Simulation summary

Q: What does r²SCAN give for a statistically disordered mixed crystal of Mn0.5Cr0.5B4 (No. 58)?
A: The average volume per atom is 7.2 Å³ per atom.

Q: What does r²SCAN give for La2 Pt8 Sb1 (No. 38)?
A: The bandwidth of hyperbolic dispersion is 0.00 eV and the mean imaginary part of the interband dielectric function from 800 to 2500 nm is 45.

Q: What does r²SCAN give for Er2(C2O4)(HPO3)2·4H2O (P-1)?
A: The elastic modulus c45 is -4.9 GPa, the elastic modulus c46 is 0.1 GPa and the elastic modulus c56 is 1.4 GPa.

Task: estimate the r²SCAN result for Cs2 F7 I1 (No. 15).
Answer: principal component of the electric field gradient at the cesium site 2.34 ×10²¹ V/m², asymmetry parameter η of the Cs EFG tensor 0.77, size of the Cs NMR quadrupolar coupling CQ 0.194 MHz, Cs NQR frequency ν_NQR (highest line) 0.039 MHz, principal component of the electric field gradient at the iodine site -7.70 ×10²¹ V/m² and asymmetry parameter η of the I EFG tensor 0.60